We ran r2SCAN+rVV10 on Tl3NpSe4 (C2/c, monoclinic) and found that its μ_0M is 0.15 T. We ran r2SCAN+U on Rb2Mn(HPO4)(H2PO4)F2 (P2_1, monoclinic) and found that its μ_0M is 0.21 T. We ran r2SCAN+rVV10 on La4AuTe3 (Cmmm) and found that its μ_0M is 0.028 T and its spin polarization at the Fermi level is -21 %. When RaCoAm2S5 (I4/mcm, tetragonal) is calculated with r2SCAN, the μ_0M is 0.51 T and the spin polarization at the Fermi level is 100 %.